Formula; Space group; Method; Result
TaMo3; P4/mmm, #123; r²SCAN; cell volume V (4 atoms) 64.56 Å³
zinc-blende AlP; F-43m; optB88-vdW; cell volume V (8 atoms) 166.7 Å³
hexagonal gadolinium sesquioxide; P-3m1, #164; PET-OMat-S+D3(BJ) (machine-learned potential); "cell volume V 70.59 Å³; number of atoms in the cell 5"
Rb2GeClBr3; Immm; BEEF-vdW; "cell volume V 525.1 Å³; number of formula units Z 2; volume per atom 37.51 Å³"
Ca2Al3C4; C2/m, #12; r²SCAN; cell volume V (36 atoms) 478.8 Å³
α-quartz germanium(IV) oxide; P3_221, #154; GGA-PBEsol; "cell volume V 122.6 Å³; number of formula units Z 3"
monoclinic Nb6C5; C2/m, #12; r²SCAN; "cell volume V 268.8 Å³; number of atoms in the cell 22; volume per atom 12.22 Å³"
Sr2MnFeO6; Fm-3m; r2SCAN+U; "cell volume V 455.6 Å³; number of atoms in the cell 40"
CaLaS2; P4/mmm; LAK; "cell volume V 100.7 Å³; number of atoms in the cell 4"
VIr3; Pmmn; GGA-PBEsol; "cell volume V 109.1 Å³; number of formula units Z 2"
CdTlSbS; R3m; MACE-MPA-0 (machine-learned potential); cell volume V (hexagonal axes, 12 atoms) 389.7 Å³
FeCo3; P4/mmm; EAM (force field); "cell volume V 45.00 Å³; number of atoms in the cell 4; volume per atom 11.25 Å³"
Ti6Nb3Fe2Co; Cmmm; GGA-PBEsol; "cell volume V 353.8 Å³; number of formula units Z 2; volume per atom 14.74 Å³"
magnesium orthostannate; P4_122, #91; r²SCAN; "cell volume V 322.8 Å³; number of atoms in the cell 28; volume per atom 11.53 Å³"
nickel monoaluminide; Pmmn, #59; DFT-LDA; cell volume V (4 atoms) 46.76 Å³
Mg5InSi; P4/mmm, #123; SCAN+rVV10; "cell volume V 151.5 Å³; number of formula units Z 1; volume per atom 21.64 Å³"